Computed values

MACE-MPA-0 (machine-learned potential) run on rhombohedral Cd5S4Se in R3m finished: unit cell volume (hexagonal axes) = 811.6 Å³, number of formula units Z = 3
r²SCAN+SOC run on tetragonal ZnPt3Sr2Sb4 in P-4m2 finished: conventional cell volume = 235.3 Å³, number of formula units Z = 1
PBE run on orthorhombic InAlAsBi in Pmm2 finished: cell volume V = 124.5 Å³, number of formula units Z = 1, volume per atom = 31.12 Å³
r²SCAN+D4 run on monoclinic AuSbCl7 in C2 finished: unit-cell volume (Z = 4) = 1061 Å³
r²SCAN+rVV10 run on ScCoNi3As4 in Pm finished: volume of the unit cell (Z = 8) = 1048 Å³, volume per atom = 14.55 Å³
HSEsol run on ZnCr2O4 in Fd-3m finished: unit cell volume (Z = 8) = 560.6 Å³
HSE06 run on Cd4SnS5 in I4/mmm finished: conventional cell volume (20 atoms) = 422.1 Å³
r2SCAN run on PdSn in P63/mmc finished: conventional cell volume (4 atoms) = 80.48 Å³
PET-OMat-S+D3(BJ) (machine-learned potential) run on monoclinic Ga2SeS in Cm (remark: doubtful: it relaxed to a cell whose proportions differ from the given one's by over 8%) finished: volume of the conventional unit cell = 181.8 Å³, number of formula units Z = 2
r2SCAN run on tetragonal MoGd2O6 in I4_1/acd finished: unit cell volume = 961.9 Å³, number of atoms in the cell = 72
r2SCAN run on triclinic BaLa2ThB4O12 in P-1 finished: cell volume V = 512.0 Å³, number of atoms in the cell = 40, volume per atom = 12.80 Å³
SG4 run on La2TaNb3Ir4 in C222 finished: unit cell volume = 414.1 Å³, number of formula units Z = 2
r2SCAN run on Li3CrN3 in C2221 finished: unit cell volume = 277.8 Å³, number of atoms in the cell = 28, volume per atom = 9.920 Å³
PET-MAD-S 1.6 (machine-learned potential) run on β-trisilicon tetranitride finished: cell volume V = 145.5 Å³, number of atoms in the cell = 14
HISS run on orthorhombic Au4LaCa in Imm2 finished: volume of the unit cell = 283.2 Å³, number of formula units Z = 2
LDA run on tetragonal ZrMgN2 in I4_1/amd finished: cell volume V = 176.3 Å³, number of atoms in the cell = 16, volume per atom = 11.02 Å³
r2SCAN run on rhombohedral Fe3VHf2 in R-3m finished: unit cell volume (hexagonal axes, Z = 3) = 267.5 Å³
r2SCAN run on monoclinic NiTa2H in Cc finished: cell volume V (Z = 4) = 193.4 Å³
r2SCAN run on monoclinic TiCuTe2 in P2_1/m finished: unit cell volume = 188.0 Å³, number of formula units Z = 2, volume per atom = 23.50 Å³
PBE run on Pa2C2Te in I4/mmm finished: unit cell volume (10 atoms) = 205.1 Å³, volume per atom = 20.51 Å³
r2SCAN run on tetragonal InCr2Hf in P4/mmm (remark: not the ground state) finished: unit cell volume (4 atoms) = 68.86 Å³, volume per atom = 17.22 Å³
HSE06 run on Rb2NaZnF6 in Fm-3m finished: unit cell volume = 618.8 Å³, number of atoms in the cell = 40
r2SCAN run on hexagonal GaZn3 in P6_3/mmc finished: conventional cell volume = 124.6 Å³, number of formula units Z = 2
LAK run on rhombohedral InCsI2 in R-3m finished: volume of the unit cell (hexagonal axes, 12 atoms) = 631.0 Å³
MACE-MPA-0 (machine-learned potential) run on beta-Fe2PO5 finished: conventional cell volume = 373.2 Å³, number of atoms in the cell = 32, volume per atom = 11.66 Å³
r2SCAN run on LaRh2O6 in P-31m finished: volume of the conventional unit cell = 120.0 Å³, number of formula units Z = 1
PBEsol run on tetragonal ZnZr2Mg2 in I4/mmm finished: volume of the unit cell (10 atoms) = 200.8 Å³
MS1 run on tetragonal V2BiYO8 in I-4m2 finished: cell volume V (Z = 2) = 337.2 Å³, volume per atom = 14.05 Å³
HSEsol run on tetragonal GaSn2Zr in I4/mmm finished: unit cell volume (Z = 2) = 166.6 Å³, volume per atom = 20.82 Å³
PBE+D3(BJ) run on Ga2TeSe in R3m finished: unit cell volume (hexagonal axes) = 324.6 Å³, number of formula units Z = 3
r²SCAN+rVV10 run on Hg2TeS in I-42d finished: unit cell volume (16 atoms) = 477.6 Å³
r2SCAN run on hexagonal Nb2MgO4 in P6_3/mmc finished: cell volume (Z = 4) = 336.6 Å³